Computed values

At the LDA level, Hg6B8O15 in P2/c (compare: mixture) shows a volume in LDA of 12.66 Å³ per atom and a formation energy in LDA of -1.927 eV per atom.
At the LDA level, Cu2MnO4 in Imma (compare: mixture) shows a volume in LDA of 9.50 Å³ per atom, a formation energy in LDA of -1.260 eV per atom and a largest moment on an atom in LDA of 2.07 μB.